{"compound": "trigonal ScGe2SbTe5", "space_group": "P3m1", "method": "DFT (LDA)", "volume of the unit cell [Å³]": 244.9, "number of formula units Z": 1}